Calculations on CrBa2KCl8 (#2) with r²SCAN+U+rVV10 yield a hole mass (at 3° from [011]) of 10 m_e, a hole mass (at 24° from [11−1]) of 19 m_e and a hole mass (at 26° from the normal to the bc plane) of 35 m_e.
Calculations on LiCmCl4 (I41/a) with DFT-r2SCAN yield a hole mass (in the ab plane) of 3.6 m_e and a hole mass (along c) of 3.6 m_e.
Calculations on VNaCs2O4 (#11) with DFT-r2SCAN yield a hole mass (along b) of 4.9 m_e, a hole mass (at 7° from the normal to the bc plane) of 8.5 m_e and a hole mass (at 7° from c) of 24 m_e.
Calculations on C18H32N8O6PtS4 (#2) with r²SCAN+rVV10 yield a hole mass (at 7° from the normal to the ac plane) of 13 m_e, a hole mass (at 11° from the normal to the ab plane) of 29 m_e and a hole mass (at 7° from a) of 46 m_e.
With DFT-r2SCAN, we obtain for IrLaNa2H8 (#164) a hole mass (in the ab plane) of 0.36 m_e.
Calculations on AlCrSe3 (P21/m) with r²SCAN+rVV10 yield a hole mass (along b) of 0.61 m_e, a hole mass (at 3° from a) of 4.4 m_e and a hole mass (at 3° from the normal to the ab plane) of 24 m_e.
Calculations on CaNbO2N (Pmc21) with DFT-r2SCAN yield a hole mass (along c) of 0.40 m_e, a hole mass (along b) of 7.4 m_e and a hole mass (along a) of 9.2 m_e.
Calculations on WMg3O6 (#148) with DFT-r2SCAN yield a hole mass (in the ab plane) of 7.7 m_e and a hole mass (along c) of 6.1 m_e.
Calculations on 6H-PbI2 with r²SCAN+rVV10 yield a hole mass (in the ab plane) of 1.4 m_e and a hole mass (along c) of 0.86 m_e.
Calculations on Eu2BN2I (#11) with DFT-r2SCAN yield a hole mass (along b) of 22 m_e and a hole mass (at 8° from a) of 40 m_e.
Calculations on RaPb2Se3 (Immm) with r²SCAN+rVV10 yield a hole mass (along b) of 0.37 m_e, a hole mass (along c) of 0.42 m_e and a hole mass (along a) of 0.84 m_e.
With DFT-r2SCAN, we obtain for Li3As11 (#8) a hole mass (at 11° from the normal to the ab plane) of 0.46 m_e, a hole mass (at 11° from a) of 0.72 m_e and a hole mass (along b) of 0.98 m_e.
With DFT-r2SCAN, we obtain for Be2Na2Si3O9 (#62) a hole mass (along b) of 3.5 m_e, a hole mass (along a) of 3.7 m_e and a hole mass (along c) of 11 m_e.
With r²SCAN+U, we obtain for PbCoOsO6 (P312) a hole mass (in the ab plane) of 9.2 m_e and a hole mass (along c) of 4.7 m_e.
Calculations on (NH4)2Be2NiF8·6H2O (#14) with r²SCAN+U+rVV10 yield a hole mass (along a) of 6.8 m_e.
With r²SCAN+rVV10, we obtain for InCdNaBr6 (#149) a hole mass (in the ab plane) of 5.8 m_e and a hole mass (along c) of 3.5 m_e.
Calculations on CuAgLiF6 (#15) with DFT-r2SCAN yield a hole mass (at 14° from the normal to the ab plane) of 3.7 m_e, a hole mass (along b) of 5.0 m_e and a hole mass (at 14° from a) of 5.2 m_e.
Calculations on HgNa4P2 (#166) with r²SCAN+rVV10 yield a hole mass (in the ab plane) of 1.3 m_e and a hole mass (along c) of 1.7 m_e.
Calculations on Mo3Lu2O12 (#15) with DFT-r2SCAN yield a hole mass (at 8° from c) of 3.3 m_e, a hole mass (along b) of 6.2 m_e and a hole mass (at 8° from the normal to the bc plane) of 9.4 m_e.
With r²SCAN+U, we obtain for MnY2Na3O6 (#12) a hole mass (along [101]) of 2.4 m_e, a hole mass (along b) of 10 m_e and a hole mass (along [10−1]) of 16 m_e.
With DFT-r2SCAN, we obtain for Sc2Se3 (P-1) a hole mass (at 2° from b) of 0.42 m_e, a hole mass (at 9° from the normal to the bc plane) of 0.43 m_e and a hole mass (normal to the ab plane) of 1.4 m_e.
With r²SCAN+U+rVV10, we obtain for VC2O6 (#2) a hole mass (at 13° from the normal to the bc plane) of 1.9 m_e, a hole mass (at 18° from [11−1]) of 5.1 m_e and a hole mass (at 22° from [011]) of 16 m_e.
Calculations on WO2F2 (#26) with r²SCAN+rVV10 yield a hole mass (along b) of 1.0 m_e and a hole mass (along c) of 1.4 m_e.
Calculations on CdHg2CaF8 (#119) with DFT-r2SCAN yield a hole mass (in the ab plane) of 3.6 m_e and a hole mass (along c) of 7.2 m_e.
With r²SCAN+U+rVV10, we obtain for MnHgBr4 (#166) a hole mass (in the ab plane) of 1.7 m_e and a hole mass (along c) of 11 m_e.
With DFT-r2SCAN, we obtain for SrLa2H8 (Immm) a hole mass (along a) of 0.27 m_e, a hole mass (along b) of 0.63 m_e and a hole mass (along c) of 0.97 m_e.
With DFT-r2SCAN, we obtain for BiY3O6 (#148) a hole mass (in the ab plane) of 3.6 m_e and a hole mass (along c) of 1.5 m_e.
With DFT-r2SCAN, we obtain for SnSc2Ag2S6 (#12) a hole mass (along [10−1]) of 0.56 m_e, a hole mass (at 2° from [101]) of 0.72 m_e and a hole mass (along b) of 1.8 m_e.
Calculations on CoAg2Br4 (#121) with r²SCAN+U+rVV10 yield a hole mass (in the ab plane) of 3.0 m_e and a hole mass (along c) of 2.3 m_e.
Calculations on W3Se2S4 (#156) with r²SCAN+rVV10 yield a hole mass (in the ab plane) of 0.60 m_e and a hole mass (along c) of 2.7 m_e.
With DFT-r2SCAN, we obtain for MnCa2N2 (#12) a hole mass (along b) of 0.28 m_e, a hole mass (at 8° from c) of 13 m_e and a hole mass (at 8° from the normal to the bc plane) of 27 m_e.
With r²SCAN+rVV10, we obtain for C6H16BrN (#4) a hole mass (along b) of 9.3 m_e, a hole mass (at 9° from [10−1]) of 12 m_e and a hole mass (at 10° from [101]) of 15 m_e.